Computed values

Al5As3Se2S in Pmm2, No. 25, carriers: both | PBEsol, with HSE06's band energies | μe (best axis, full e–ph matrix elements) 190 cm²/(V s) | electron mobility weighted by the density-of-states effective mass to the power 3/2 75 cm²/(V s) | τm (electrons) 38 fs | n-type Seebeck coefficient magnitude predicted by that model for 10¹⁸ carriers/cm³ 400 μV/K | acoustic phonon contribution to electron resistivity (to the nearest 5%) 15 % | m*_DOS (electrons, HSE06 bands) 0.59 m_0